{"formula": "trigonal Th3Sr3F16", "sg": "P31m, #157", "xc": "r2SCAN+rVV10", "net moment [μB/formula unit]": 0.00}
{"formula": "monoclinic AlBiO3", "sg": "Cm, #8", "xc": "r2SCAN+rVV10", "total spin moment [μB per formula unit]": 0.00}
{"formula": "orthorhombic Pt6MnCd5", "sg": "Immm, #71", "xc": "DFT-r2SCAN", "remark": "another spin order may be lower", "M_tot [μB per formula unit]": 4.62}
{"formula": "corundum-type vanadium sesquioxide", "xc": "optB88-vdW", "remark": "in its own antiferromagnetic order", "magnetic moment [μB/formula unit]": 0.00}
{"formula": "tetragonal Ga2ZnSiN4", "sg": "I-42m, #121", "xc": "DFT-r2SCAN", "magnetic moment [μB per formula unit]": 0.00}
{"formula": "La6OsBi2", "sg": "P-62m", "xc": "r2SCAN+rVV10", "total magnetic moment per formula unit [μB]": 3.98}
{"formula": "monoclinic TcTa16Ba7O48", "sg": "Cm, #8", "xc": "DFT-r2SCAN", "remark": "the magnetic order is undecided", "total magnetic moment per formula unit [μB]": 0.00}
{"formula": "Rb2MoOBr5", "sg": "I4mm", "xc": "DFT-PBEsol", "remark": "other calculations of this phase find no net moment", "net moment [μB/formula unit]": 1.00}
{"formula": "TaGaAs", "sg": "P4/nmm", "xc": "DFT-PBEsol", "magnetic moment per formula unit [μB]": 0.00}
{"formula": "monoclinic ZrVCo4Si4", "sg": "C2/m, #12", "xc": "DFT-PBEsol", "magnetic moment [μB per formula unit]": 0.47}
{"formula": "Li2PbSiO4", "sg": "I-42m", "xc": "DFT-r2SCAN", "magnetic moment [μB per formula unit]": 0.00}
{"formula": "orthorhombic RhNi3Tb4", "sg": "Pmm2, #25", "xc": "DFT-r2SCAN", "remark": "4f moments left out", "net magnetic moment [μB/formula unit]": 0.00}